We ran PET-OMat-S (machine-learned potential) on Ta2WC3 (I4/mmm, no. 139) and found that its conventional cell volume (Z = 2) is 131.7 Å³.